Calculated properties

With PET-MAD, harmonic, on a structure that the potential relaxed and DFT didn't, we obtain for BaMo2O6 (P4/m) a first phononic band gap edge ratio from a machine-learned interatomic potential (upper/lower, 1 when there is no gap) of 1, a ZPE (MLIP) of 58.2 meV/atom and a vibrational entropy at 298 K from a machine-learning potential of 196.2 J/(mol K).
Calculations on face-centered cubic Rh with PET-OMAD-S (machine-learned potential) yield an αV/3 (300 K) of 8.266 10⁻⁶/K, a Grüneisen γ(300 K) of 2.366, a constant-pressure heat capacity at room temperature of 23.80 J/(mol K) and an absolute entropy at 298.15 K of 29.80 J/(mol K). Measurements on it find a linear thermal expansion coefficient of 8.1 10⁻⁶/K (fcc, 294 K), a Grüneisen parameter of 2.3 (fcc, 293 K), a heat capacity of 25.5 J/(mol K) (293 K, labelled c_v in source) and a standard entropy of 31.8 J/(mol K) (fcc, 298 K).
With PBEsol+DMFT, we obtain for RuAl5 (I4/mcm) a Sommerfeld coefficient of 6.780 mJ/(mol K²).
Calculations on TiPdAu4 (P21/m) with r2SCAN yield a ΔE_hull of 73 meV/atom, a cohesive energy of 4.00 eV/atom, a N(EF) of 0.51 per eV per atom, a Sommerfeld parameter γ from the bare DOS at EF of 7.26 mJ/(mol K²), a density of 15.59 g/cc and a heat of formation with spin-orbit effects included of -0.273 eV/atom.
Calculations on ZrNiAs2 (P4/nmm) with r2SCAN yield a ΔE_hull of 27 meV/atom, a cohesive energy of 4.82 eV/atom, a N(EF) of 0.32 per eV per atom, a Sommerfeld parameter γ from the bare DOS at EF of 3.00 mJ/(mol K²) and a density of 7.65 g/cc.
Calculations on NiAs-type NiTe with PBEsol yield a lowest zone-center optical phonon frequency (negative if imaginary) of 101.8 cm⁻¹, an αV/3 (300 K) of 13.97 10⁻⁶/K, an α⊥c(300 K) of 12.68 10⁻⁶/K, a linear thermal expansion coefficient parallel to the c axis at room temperature of 16.56 10⁻⁶/K, a Grüneisen γ(300 K) of 2.170 and a constant-pressure heat capacity at room temperature of 50.36 J/(mol K). Experimentally, it has a linear thermal expansion coefficient of 15 10⁻⁶/K (300 K) and a heat capacity of 52.2 J/(mol K) (288 to 373 K).
Calculations on VPt3 (Pm-3m) (-2% uniaxial strain along [111]) with PBEsol+DMFT yield a Sommerfeld coefficient of 41.44 mJ/(mol K²).
With PBEsol+DMFT, we obtain for PdInO2 (P63/mmc) a Sommerfeld coefficient of 2.204 mJ/(mol K²).
Calculations on WNi3Zn2 (P4/mmm) with PBEsol+DMFT yield a Sommerfeld coefficient of 8.202 mJ/(mol K²).
Calculations on CrMnBeAl (F-43m) with r2SCAN yield a ΔE_hull of 120 meV/atom, a cohesive energy of 3.67 eV/atom, a N(EF) of 0.07 per eV per atom, a Sommerfeld parameter γ from the bare DOS at EF of 0.64 mJ/(mol K²) and a density of 4.95 g/cc.
With r2SCAN, we obtain for Zr8Bi (I4/mmm) a ΔE_hull of 41 meV/atom, a cohesive energy of 5.41 eV/atom, a N(EF) of 1.12 per eV per atom, a Sommerfeld parameter γ from the bare DOS at EF of 23.76 mJ/(mol K²), a density of 7.42 g/cc and a heat of formation with spin-orbit effects included of -0.090 eV/atom.
Calculations on Ni5Rh2Zn (Fmmm) with r2SCAN yield a ΔE_hull of 60 meV/atom, a cohesive energy of 4.50 eV/atom, a N(EF) of 0.70 per eV per atom, a Sommerfeld parameter γ from the bare DOS at EF of 13.20 mJ/(mol K²) and a density of 9.95 g/cc.